Calculated properties

* BeHg2Se3 in Cmc21: HISS calculated band gap 1.6 eV
* La2Ir4CuGa3 in P-4m2: r²SCAN imaginary part of the interband dielectric function at 3 eV 14, imaginary part of the interband dielectric function at 5 eV 6.8
* Pb2Cu(OH)2Cl3 in I41/acd: r2SCAN+rVV10 enthalpy of formation -1.2 eV/atom
* tetragonal LaTe₂ in P4/nmm, #129: r2SCAN+rVV10 mean interband ε″ (800–2500 nm) 1.3